First-principles data

With r²SCAN+U, we obtain for monoclinic Cu3 F11 Rb2 Sb1 (Cm) a magnetic moment of 0.00 μB/formula unit.

Calculations on W3Ru3Cd (Cm) with r2SCAN meta-GGA (remark: the magnetic order is undecided) yield a magnetic moment of 0.1 μB/formula unit.

With r²SCAN+rVV10, we obtain for AlC (P42/mnm) a magnetic moment of 0.00 μB/formula unit.

Calculations on monoclinic Cl1 I5 Lu2 (C2) with r2SCAN meta-GGA yield a magnetic moment of 0.00 μB/formula unit.

With r2SCAN meta-GGA, we obtain for hexagonal Ga1 Ge1 Ti4 (P6̄) a magnetic moment of 0.00 μB/formula unit.

With DFT (PBEsol), we obtain for cubic Co4 Nb1 Rh1 (F4̄3m) a magnetic moment of 5.61 μB/formula unit.

With r²SCAN+rVV10, we obtain for LiFeAs (P4/nmm) a magnetic moment of 0.00 μB/formula unit.

With PBE+U, we obtain for GdHf2SiC (Cmcm) a magnetic moment of 0.00 μB/formula unit.

Calculations on MgZrCo4 (F-43m) with r2SCAN meta-GGA yield a magnetic moment of 5.27 μB/formula unit.

Calculations on hexagonal P7 Rh12 Sc2 (P6̄) with r2SCAN meta-GGA yield a magnetic moment of 0.00 μB/formula unit.

With HSE06 hybrid DFT, we obtain for hexagonal N6 W5 (P6₃/mcm) a magnetic moment of 0.00 μB/formula unit.

Calculations on monoclinic Cu1 O5 Zr2 (C2) with r2SCAN meta-GGA yield a magnetic moment of 0.00 μB/formula unit.